iridium tetrafluoride(110) slab in Fdd2, outermost layer a half-occupied layer of F, subsurface a half-occupied layer of F and F, from the bulk band edges | r²SCAN | CBM depth below vacuum: 7.46 eV
PdGeSeS2 in C2/m, (001) surface, ending in S over Ge, from the bulk band edges | r2SCAN+rVV10 | CBM depth below vacuum: 4.85 eV
KLaSSe(11-20) slab in R3m, film 8.6 angstroms in thickness | r²SCAN | CBM depth below vacuum: 1.87 eV
HgCdSe2(102) slab in I-42d, outermost layer HgCdSe2, subsurface HgCdSe2, from the bulk band edges | r2SCAN+rVV10 | CBM depth below vacuum: 5.57 eV
Cd2ZnS3 in Imm2, (010) surface, ending in CdS over ZnS, from the bulk band edges | r²SCAN | CBM depth below vacuum: 4.43 eV
MgZnTe2(102) slab in I-42d, outermost layer Te, subsurface Mg2Zn2Te2, from the bulk band edges | r2SCAN+rVV10 | CBM depth below vacuum: 3.31 eV
MgZnTeSe(11-20) slab in R3m, outermost layer MgZnTeSe, subsurface MgZnTeSe, from the bulk band edges | HSE | CBM depth below vacuum: 3.30 eV
Zn3Se2S(010) slab in Cc, outermost layer Zn2Se2, subsurface Zn2SeS, from the bulk band edges | r²SCAN | CBM depth below vacuum: 3.91 eV
BeZn3Te4(100) slab in I-42m, film 8.9 angstroms in thickness | GGA-PBEsol | CBM depth below vacuum: 4.53 eV
C6H8MnO4(11-1) slab in C2/c, outermost layer H, subsurface H and MnHO, from the bulk band edges | HSE | CBM depth below vacuum: 1.21 eV
MgPSe3, two-dimensional crystal | GGA-PBEsol | CBM depth below vacuum: 3.92 eV
orthorhombic perovskite strontium hafnate(100) slab in Pnma, outermost layer 2 O, subsurface SrO, from the bulk band edges | r²SCAN | CBM depth below vacuum: 1.80 eV